Computed values

SevenNet-l3i5 (machine-learned potential) run on lithium yttrium scandium telluride (Li₂YScTe₄) in Cmmm, No. 65 finished: unit cell volume = 433.4 Å³, number of atoms in the cell = 16
DFT-r2SCAN run on barium cobalt phosphide (Ba₂Co₅P₄) in C2/m, No. 12 finished: unit cell volume (22 atoms) = 365.9 Å³
DFT-r2SCAN run on CeTi4Ru5 in P4/m finished: unit cell volume (Z = 1) = 155.1 Å³
r2SCAN+D4 run on TiNbTe4 in P2/m finished: unit cell volume (6 atoms) = 165.8 Å³
EAM (force field) run on Ta in Im-3m finished: unit cell volume = 36.02 Å³, number of atoms in the cell = 2
DFT-r2SCAN run on BeZn3SSe3 in P3m1 finished: unit cell volume = 164.5 Å³, number of atoms in the cell = 8, volume per atom = 20.57 Å³
r2SCANh run on scandium gallium oxide (ScGaO₃) in C2/m, No. 12 finished: unit cell volume (20 atoms) = 234.2 Å³
DFT-r2SCAN run on magnesium iridium arsenide (Mg₄Ir₇As₆) in Im3̄m, No. 229 finished: unit cell volume (Z = 2) = 534.5 Å³
MACE-MPA-0+D3(BJ) (machine-learned potential) run on hafnium platinum sulfide (Hf₃PtS₈) in P2/m, No. 10 finished: unit cell volume (Z = 1) = 247.5 Å³
DFT-PBE run on CuPtAsS2 in Cmc21 finished: unit cell volume (20 atoms) = 358.6 Å³
DFT-r2SCAN run on Zn2Ga3Ge5 in P2/c finished: unit cell volume = 1584 Å³, number of formula units Z = 8
r2SCAN+rVV10 run on silver bismuth gallium oxide (AgBi₂GaO₅) in Pcca, No. 54 finished: unit cell volume = 537.1 Å³, number of formula units Z = 4
DFT-r2SCAN run on AgInAsCl in P3m1, No. 156 finished: unit cell volume (4 atoms) = 112.4 Å³
DFT-r2SCAN run on Ti-Mo compound Ti₄Mo in P2₁/m, No. 11 finished: unit cell volume = 166.5 Å³, number of formula units Z = 2
DFT-PBE run on sodium zinc vanadium oxide (NaZnVO₄) in Cmcm, No. 63 finished: unit cell volume = 346.1 Å³, number of formula units Z = 4, volume per atom = 12.36 Å³
DFT-r2SCAN run on yttrium beryllium silicide (Y₂BeSi) in Amm2, No. 38 finished: unit cell volume (8 atoms) = 172.8 Å³, volume per atom = 21.60 Å³
PW91 run on wurtzite GaP in P63mc finished: unit cell volume (Z = 2) = 84.92 Å³
DFT-r2SCAN run on vanadium chromium sulfide (V₄CrS₄) in I4/m, No. 87 finished: unit cell volume = 249.1 Å³, number of atoms in the cell = 18
r2SCAN+U run on Ba3BiFe2O8 in P-3m1 finished: unit cell volume (14 atoms) = 233.9 Å³
r2SCAN+SOC run on yttrium scandium sulfide (YSc₅S₆) in C2/m, No. 12 finished: unit cell volume = 438.2 Å³, number of atoms in the cell = 24
DFT-r2SCAN run on FeV₁₅Si₈O₅₆ in R3, No. 146 finished: unit cell volume (hexagonal axes) = 3223 Å³, number of formula units Z = 3
DFT-PBEsol run on Li₄TaBiNbVO₁₂ in R3, No. 146 finished: unit cell volume (hexagonal axes, 60 atoms) = 624.9 Å³
rev-vdW-DF2 run on cubic potassium trifluoromanganate finished: unit cell volume (Z = 1) = 73.70 Å³
vdW-DF3-opt2 run on Heusler HfPd₂Sn finished: unit cell volume = 281.6 Å³, number of atoms in the cell = 16